DFT results

crystal	symmetry	functional	acoustic-mode share of the resistance to electron transport, to the nearest 5 percent [%]	electron momentum relaxation time [fs]	mobility of electrons along the most favourable axis, calculated with full matrix elements [cm²/(V s)]	abs(S) at n_e = 10¹⁸ cm⁻³ (same model) [μV K⁻¹]	conduction-band density-of-states mass from the HSE06 band structure [m_0]	electron mobility perpendicular to the c axis in a tetragonal, trigonal or hexagonal crystal [cm²/(V s)]
chalcopyrite MgSiAs2	I-42d	PBEsol, with HSE06's band energies	15	110	580	310	0.34	580